Simulation summary

compound & symmetry & functional & result \\
\hline
YbPtSn & #189 & r2SCAN meta-GGA & states at Fermi level with spin-orbit coupling 1.98 per eV per atom \\
ScHf$_2$As$_3$ & #12 & r2SCAN meta-GGA & states at Fermi level with spin-orbit coupling 0.33 per eV per atom \\
IrPdSi & #62 & r2SCAN meta-GGA & states at Fermi level with spin-orbit coupling 0.52 per eV per atom \\
Sr2IrAgC & P4/mmm & r2SCAN meta-GGA & states at Fermi level with spin-orbit coupling 0.35 per eV per atom \\
K$_3$Cd$_2$PtO$_6$ & #12 & r2SCAN meta-GGA & states at Fermi level with spin-orbit coupling 0.54 per eV per atom \\
Hf$_2$AgAu & #99 & r2SCAN meta-GGA & states at Fermi level with spin-orbit coupling 0.49 per eV per atom \\
Hf$_4$C$_2$S & #166 & r2SCAN meta-GGA & states at Fermi level with spin-orbit coupling 0.27 per eV per atom; cohesive energy with spin-orbit coupling 7.18 eV/atom \\
Pd$_5$Au$_4$Bi & #123 & r2SCAN meta-GGA & states at Fermi level with spin-orbit coupling 0.34 per eV per atom \\
LiCaPt$_2$Si$_2$ & #164 & r2SCAN meta-GGA & states at Fermi level with spin-orbit coupling 0.37 per eV per atom; cohesive energy with spin-orbit coupling 4.79 eV/atom \\
Ca5Pt2Ga & I4/mcm & r2SCAN meta-GGA & states at Fermi level with spin-orbit coupling 0.26 per eV per atom \\
NbIr$_5$Al$_4$ & #123 & r2SCAN meta-GGA & states at Fermi level with spin-orbit coupling 0.18 per eV per atom; cohesive energy with spin-orbit coupling 6.23 eV/atom \\
IrPd$_2$Pt$_9$ & #123 & r2SCAN meta-GGA & states at Fermi level with spin-orbit coupling 1.60 per eV per atom \\
La$_3$SnS$_2$ & #71 & r2SCAN+rVV10 & states at Fermi level with spin-orbit coupling 0.38 per eV per atom \\
Ca$_7$Sb$_3$O$_2$ & #139 & r2SCAN meta-GGA & states at Fermi level with spin-orbit coupling 0.30 per eV per atom \\
Au$_3$Ge & #139 & r2SCAN meta-GGA & states at Fermi level with spin-orbit coupling 0.25 per eV per atom \\
Ti$_3$Ru$_2$Ir & #123 & r2SCAN meta-GGA & states at Fermi level with spin-orbit coupling 0.51 per eV per atom; cohesive energy with spin-orbit coupling 6.28 eV/atom \\